When PrTeCl (P4/nmm) (600 K) is calculated with r2SCAN+rVV10, the κ_L along a is 2.4 W m⁻¹ K⁻¹, the lattice thermal conductivity along the b axis is 2.4 W m⁻¹ K⁻¹ and the c-axis lattice thermal conductivity is 1.9 W m⁻¹ K⁻¹.